compound	symmetry	method	formation energy in the random phase approximation [eV per atom]	cohesive energy E_coh from ACFDT-RPA [eV per atom]
LiZn₂ScS₄	No. 156	the RPA on formation and cohesion (on r2SCAN's orbitals)	-1.50	3.81
ReRh2Pt2	I4/mmm	the RPA on formation and cohesion (on r2SCAN's orbitals)	-0.10	6.17